RhScNiO5 (space group #9) by HSE06 → largest site-resolved magnetic moment 1.62 Bohr magnetons, magnetisation μ0M 0.00 T
C14H13NO6Zn (space group #2) by r²SCAN+rVV10 → stiffness coefficient c24 6.0 GPa, stiffness coefficient c25 13.9 GPa, stiffness coefficient c26 -13.5 GPa, stiffness coefficient c34 -0.3 GPa, stiffness coefficient c35 34.8 GPa, stiffness coefficient c36 -9.9 GPa
ZnAgCaF6 (space group #102) by r²SCAN → main component Vzz of the EFG tensor at Zn -3.70 ×10²¹ V/m², asymmetry parameter of the electric field gradient at Zn 0.73, magnitude of the Zn quadrupole coupling constant 10.9 MHz, highest pure quadrupole resonance frequency of zinc 3.02 MHz
Au5PdY6 (space group #65) by r²SCAN → reflectivity for light of wavelength 450 nm 27 %, reflectivity for light of wavelength 550 nm 35 %, reflectivity for light of wavelength 633 nm 52 %, reflectivity for light of wavelength 650 nm 57 %
Mn3SBr7 (space group #143) by r²SCAN+U+rVV10 → magnetisation μ0M 0.50 T
CdCoTeO6 (space group P-31c) by r²SCAN+U → main component Vzz of the EFG tensor at Cd -4.08 ×10²¹ V/m², asymmetry parameter of the electric field gradient at Cd 0.00, main component Vzz of the EFG tensor at Co 14.5 ×10²¹ V/m², asymmetry parameter of the electric field gradient at Co 0.03, magnitude of the Co quadrupole coupling constant 148 MHz, highest pure quadrupole resonance frequency of cobalt 31.6 MHz
C17H20N2O (space group #1) by r²SCAN+rVV10 shifted to the HSE06 gap → photon energy at which the direct absorption coefficient reaches 1 μm⁻¹ 4.49 eV, computed excess of the optical onset over the energy gap 0.07 eV, photon energy at which the direct absorption coefficient reaches 10 μm⁻¹ 4.50 eV, α_dir(589 nm) 0.00 per μm, ideal solar cell efficiency η (thickness L = 0.5 μm, direct absorption) 0.0 %
Bi2Ag2Pb2Se3S3 (space group #6) by r²SCAN → ρ 7.249 g/cm3, mean nearest-neighbour distance 2.728 Å, lattice parameter a 8.674 Å, b lattice parameter 4.086 Å, lattice parameter c 9.092 Å, conventional unit cell angle β 101.0 °
Bi4Sc6SeS (space group #5) by LAK → density of states within about 0.4 eV of the Fermi energy 0.449 states/eV per atom
Sn3Ru2NiSc3 (space group #189) by r²SCAN (remark: metallic, and in good metals electrons carry most of the heat) → Pugh's ratio B/G 2.50, longitudinal sound velocity 5.07 km s⁻¹, transverse elastic wave velocity vt 2.59 km s⁻¹, Debye sound velocity vD 2.90 km s⁻¹, T_Debye 329 K, κL,min 0.83 W/(m·K)
cadmium telluride (CdTe), substitutional gallium impurity at the cadmium site neighboring hydrogen in an interstitial position by r²SCAN → metastable (+1/+2) level relative to the valence band maximum 0.52 eV, metastable (0/+1) level relative to the valence band maximum 0.09 eV
MoW2ZrN2 (1 1 0) (space group #99), 8.5 Å thick by PBEsol → density of states within about 0.2 eV of the Fermi energy 0.699 states/eV per atom